{"compound": "Al8As7Sb", "space_group": "R3", "method": "PBEsol", "calculated Eg [eV]": 0.15}